At the GGA-PBEsol level, HfO2 in P42/nmc shows a unit cell volume of 64.74 Å³, a number of atoms in the cell of 6 and a volume per atom of 10.79 Å³.